With r²SCAN, we obtain for tetragonal As₃Pt₄SbSr₂ (space group P-4m2) a formation enthalpy of -0.80 eV/atom. Calculations on orthorhombic BaIrRh (space group Imma) with GGA-PBEsol yield a formation enthalpy of -0.09 eV/atom. Calculations on tetragonal OsP₂RhSr (space group I-4m2) with r²SCAN yield a formation enthalpy of -0.96 eV/atom. With r²SCAN+rVV10, we obtain for monoclinic S₅Zr₂ (space group P2₁/m) a formation enthalpy of -1.58 eV/atom. With RPBE, we obtain for Li3NiCoMnO6 (space group C2) a formation enthalpy of -1.45 eV/atom. With r²SCAN, we obtain for orthorhombic CaF₅Sc (space group Immm) a formation enthalpy of -4.20 eV/atom. With HSE, we obtain for orthorhombic CrMo₇W (space group Fmm2) a formation enthalpy of 0.15 eV/atom. Calculations on orthorhombic Al₃La₂Pd₅ (space group Ibam) with r²SCAN yield a formation enthalpy of -0.86 eV/atom. Calculations on SrLa3 (space group P4/mmm) with r²SCAN yield a formation enthalpy of 0.07 eV/atom. With WC, we obtain for rhombohedral AsGa₂N₄Sb₃ (space group R3m) (remark: doubtful: it relaxed to a cell whose proportions differ from the given one's by over 8%) a formation enthalpy of 0.21 eV/atom. Calculations on trigonal Al₂PrSi₂ (space group P-3m1) with r²SCAN yield a formation enthalpy of -0.43 eV/atom. With r²SCAN, we obtain for tetragonal AgAuMg₂ (space group P4/mmm) a formation enthalpy of -0.41 eV/atom. Calculations on monoclinic Ga₂Pd₃Sr₂ (space group C2/m) with r²SCAN yield a formation enthalpy of -0.67 eV/atom. With r²SCAN+rVV10, we obtain for orthorhombic Ir₂O₆Sn (space group Pmn2₁) a formation enthalpy of -1.29 eV/atom. With r²SCAN+U, we obtain for monoclinic Cu₁₀O₆Sr (space group C2) a formation enthalpy of -0.85 eV/atom. Calculations on PbIn2S4 (space group Pnma) with r²SCAN yield a formation enthalpy of -0.75 eV/atom. With r²SCAN, we obtain for tetragonal Ba₅BiGa₂ (space group I4/mcm) a formation enthalpy of -0.64 eV/atom. Calculations on tetragonal Ni₅Pt₃ (space group I-4m2) with HSE (remark: doubtful: the cell isn't fully relaxed) yield a formation enthalpy of -0.27 eV/atom. As measured, O5Ti3 (C2/m) has a formation enthalpy of -2443 kJ/mol (298 K). Calculations on γ-O₅Ti₃ with r²SCAN+U yield a formation enthalpy of -3.21 eV/atom. With DFT-LDA, we obtain for ZrSe3 (space group P21/m) a formation enthalpy of -1.10 eV/atom. Calculations on tetragonal AlBNa₂O₄ (space group I-4) (spin-restricted) with r²SCAN yield a formation enthalpy of -2.58 eV/atom. Calculations on orthorhombic Fe₃Ge₄TiY₂ (space group C222) with MACE-MPA-0 (machine-learned potential) yield a formation enthalpy of -0.52 eV/atom. Calculations on hexagonal MnMo₃O₈Zn (space group P6₃mc) with r²SCAN+U yield a formation enthalpy of -1.89 eV/atom. With r²SCAN, we obtain for hexagonal CrIr₃ (space group P6₃/mmc) a formation enthalpy of -0.21 eV/atom. When GaF3 (R-3c) is measured, the formation enthalpy is -1163 kJ/mol (hexagonal). Calculations on GaF3 (space group R-3c) with vdW-DF2 yield a formation enthalpy of -2.72 eV/atom. Experimentally, BaCO3 (Pnma) has a formation enthalpy of -2.526 eV/atom (witherite, single crystal, 298 K). With optB86b-vdW, we obtain for witherite (BaCO₃) a formation enthalpy of -2.42 eV/atom. With r²SCAN0, we obtain for Gd-211 (BaCuGd₂O₅) a formation enthalpy of -2.96 eV/atom. Calculations on NaCl-type NPa with r²SCAN yield a formation enthalpy of -1.78 eV/atom. With r²SCAN+U+rVV10, we obtain for MgCo2O4 (space group Fd-3m) a formation enthalpy of -1.77 eV/atom. With r²SCAN, we obtain for tetragonal Ga₂In₂N₂PSb (space group P-4) (superlattice with 2/2 periodicity) a formation enthalpy of -0.12 eV/atom. Calculations on V5In4 (space group I4/mmm) with MS-PBEl (remark: doubtful: it includes the strain energy of another functional's geometry) yield a formation enthalpy of 0.17 eV/atom. With WC, we obtain for ilmenite CdO₃Sn (space group R-3) (remark: doubtful: it includes the strain energy of another functional's geometry) a formation enthalpy of -1.59 eV/atom.